Computed values

Compound  Space group  Method  Result
BaIn2As2  #166  r2SCAN+rVV10  cell volume (hexagonal axes, Z = 3) 447.8 Å³
Hf2ZrMoC4  #47  r2SCAN meta-GGA  cell volume (8 atoms) 95.95 Å³; volume per atom 11.99 Å³